- GaAlNBi (space group Pmn2₁, No. 31): r2SCAN+D3(BJ) volume of the conventional unit cell (8 atoms) 157.9 Å³
- Cd4SSeTe2 (space group I-42m): rVV10 volume of the conventional unit cell 513.8 Å³, number of atoms in the cell 16
- CuIrCa (space group Imma, No. 74): r2SCAN meta-GGA volume of the conventional unit cell 204.5 Å³, number of atoms in the cell 12
- Ni₂Si (dinickel silicide) (space group I4/mmm, No. 139): mBEEF volume of the conventional unit cell (Z = 2) 71.82 Å³
- Sc4HfZr3N8 (space group R-3m): r2SCAN meta-GGA volume of the conventional unit cell (hexagonal axes) 559.2 Å³, number of atoms in the cell 48, volume per atom 11.65 Å³
- Hf5ZrN6 (space group P2/m): DFT (PBE) volume of the conventional unit cell 140.2 Å³, number of formula units Z 1
- SnP₃ (tin triphosphide) (space group R3̄m, No. 166): r2SCAN meta-GGA volume of the conventional unit cell (hexagonal axes, 24 atoms) 509.7 Å³
- PtSnTi₂S₈ (space group P2/m, No. 10): rev-vdW-DF2 volume of the conventional unit cell (12 atoms) 240.8 Å³
- PtRh₂V₃ (space group P4/mmm, No. 123): r2SCAN meta-GGA volume of the conventional unit cell 81.63 Å³, number of formula units Z 1, volume per atom 13.60 Å³
- Sc₂Pb₃O₆ (space group I4/mmm, No. 139): MACE-MPA-0 (machine-learned potential) volume of the conventional unit cell 349.0 Å³, number of atoms in the cell 22
- InBAlAs₃ (space group Imm2, No. 44): PET-OMAD-S (machine-learned potential) volume of the conventional unit cell (Z = 2) 253.1 Å³, volume per atom 21.09 Å³
- Ta2NiAs (space group P21/m): MACE-MPA-0 (machine-learned potential) volume of the conventional unit cell (Z = 2) 121.7 Å³, volume per atom 15.21 Å³
- ZnMg₅O₆ (space group P4/mmm, No. 123): DFT (PBEsol) volume of the conventional unit cell (12 atoms) 112.9 Å³
- GaNaK₂Br₄ (space group P2/m, No. 10): r2SCAN+rVV10 volume of the conventional unit cell (Z = 1) 251.5 Å³
- AlAg (space group Pmmn, No. 59): EAM (force field) volume of the conventional unit cell 67.56 Å³, number of formula units Z 2, volume per atom 16.89 Å³
- HfVSe4 (space group P21/c): MACE-MPA-0 (machine-learned potential) volume of the conventional unit cell 268.9 Å³, number of formula units Z 2, volume per atom 22.41 Å³